Computed values

AgCuPt in P3m1 by r2SCAN -> V/N 15 Å3/atom